{"formula": "La3PI2", "sg": "P3m1, trigonal", "xc": "r²SCAN+rVV10", "unit cell volume [Å³]": 219.1, "number of formula units Z": 1}
{"formula": "W2Ta", "sg": "Fd-3m, cubic", "xc": "PET-MAD-S 1.6 (machine-learned potential)", "unit cell volume (24 atoms) [Å³]": 409.5, "volume per atom [Å³]": 17.06}